First-principles data

## Zn9Pt2Ba3 in Immm
r2SCAN results
volume: 22.4 Å³ per atom

## Nb3ZrMg4N8 in R-3m
r2SCAN results
volume: 10.7 Å³ per atom

## In2Ge2Ga2Te3Se3 in Amm2
HSE06 results
volume: 25.6 Å³ per atom

## AlGa2B2N5 in Imm2
MACE-MPA-0+D3(BJ) (machine-learned potential) results
volume: 8.7 Å³ per atom

## RuAuZnSn in F-43m
HSEsol results
volume: 15.8 Å³ per atom

## RbAu4Sb12 in Im-3
r2SCAN+rVV10 results
volume: 27.8 Å³ per atom

## Ca2Fe(BO3)2 in P-1
r2SCAN+U results
volume: 10.6 Å³ per atom

## AlLaN2 in P3121
HSEsol results
volume: 14.2 Å³ per atom